According to PET-OMAD-S (machine-learned potential), neutral V(Si) (site 3 of 4) in ordered Ge0.75Si0.25 (Pm) (Si-rich limit, 64-atom supercell) has a defect formation energy of 1.92 eV.
At the r2SCAN+U level, Ra2CoF6 (I4/mmm) shows an electron DOS mass m_de of 34 m_0, a CB effective density of states at 300 K of 5e+21 cm⁻³, a CB1–CB2 separation within the CBM spin channel of 0.84 eV, a hole effective mass of 37 m_0, an effective hole mass for density of states calculations of 16 m_0 and an effective DOS N_v (T = 300 K) of 1.6e+21 cm⁻³.
At the DFT-r2SCAN level, Sc5Si2As (I4/mcm) shows a magnetization of 0.17 T and a spin polarization of the density of states at the Fermi level of 52 %.
According to DFT-r2SCAN, MnPd3Zn4 (P4/mmm) has a heat of formation of -0.46 eV per atom.
At the r2SCAN+U level, gadolinium iron garnet (Gd3Fe5O12) shows a gadolinium site moment of 6.88 μ_B and an oxygen site moment of -0.08 μ_B.
At the DFT-r2SCAN level, ScNbSi2O8 (I-4m2) (remark: signs depend on the cell's orientation) shows a piezoelectric strain tensor component d15 of 5.7 pC/N and a piezoelectric strain tensor component d31 of 0.9 pC/N.
At the DFT-PBEsol level, Sn2Pb3Si3 (Amm2) shows an average DOS within approximately ±0.4 eV of the Fermi level of 0.237 states/eV per atom and a highest zone-center phonon frequency of the computed cell of 365.3 1/cm.
According to DFT-r2SCAN, Ce2PdS4 (Fdd2) has a dE_g/dP of 20.0 meV/GPa, a computed ∂E_g/∂(ln V) of -1.40 eV, a computed logarithmic volume derivative of the minimum direct bandgap of -1.41 eV, a normalized volume derivative of the magnetic moment, (V/M)(dM/dV) of 17.8 and a bulk modulus of 70.1 GPa.
At the PET-OMAD-S (machine-learned potential) level, In2Al4P5As (P3m1) shows a min. optical phonon freq. at Γ (imag. as negative) of 40.82 1/cm, an isotropic average of the lattice thermal conductivity tensor at 300 K of 21.46 W/mK, a κ_ph(300 K) perpendicular to the c axis of 26.31 W/mK, a κ_ph ∥ c at 300 K of 11.76 W/mK and an isotopically pure lattice thermal conductivity κ_pure at 300 K, averaged over x, y and z of 21.49 W/mK.
According to r2SCAN+rVV10, ordered Zr0.5Ti0.5SeHBr (R3m) (2/2 superlattice) (remark: doubtful: it includes the strain energy of another functional's geometry) has a heat of formation of -1.24 eV per atom.
According to DFT-r2SCAN, Sr3Rh8O16 (Pmm2) (remark: the magnetic order is undecided) has a net spin moment of 0.00 μB/atom.
At the r2SCAN+rVV10 shifted to the HSE06 gap level, HoYSe2Br2 (Pmm2) (remark: 4f levels left out) shows an optical absorption edge at 1 μm⁻¹ (direct transitions only) of 3.82 eV, a computed absorption onset energy minus bandgap of 0.63 eV, an optical absorption edge at 10 μm⁻¹ (direct transitions only) of 3.92 eV, an α_dir(589 nm) of 0.00 per μm and an ideal PCE at 0.5 μm absorber thickness (direct transitions only) of 0.4 %.
At the DFT-r2SCAN level, BaSr2CaPd (P4/mmm) shows a barium site moment of 0.13 μ_B and a palladium site moment of 0.06 μ_B.
At the DFT-r2SCAN level, a (101)-oriented surface of La4YIn5 (P4/mmm) (t_film = 11.2 Å) shows a surface energy γ of 1.12 J/m^2.
At the DFT-r2SCAN level, YHf2P3 (Immm) shows an ε_1 at 633 nm of 2.3 and an imaginary dielectric function ε_2(633 nm) of 6.3.
At the DFT-r2SCAN level, La2Zn4Ge3Si (P-4m2) shows a per-atom electron population of the occupied La(5d) states of 2.3, a centroid of the occupied La 5d PDOS (E_F = 0) of -3.46 eV, a per-atom electron population of the occupied La(4f) states of 0.2, a centroid of the occupied La 4f PDOS (E_F = 0) of -1.79 eV, a per-atom electron population of the occupied Zn(3d) states of 9.9 and a centroid of the occupied Zn 3d PDOS (E_F = 0) of -8.23 eV.